{"formula": "rhombohedral K2O3Sn2", "xc": "SevenNet-0+D3(BJ) (machine-learned potential)", "cell volume V (hexagonal axes, Z = 3) [Å³]": 442.1, "volume per atom [Å³]": 21.05}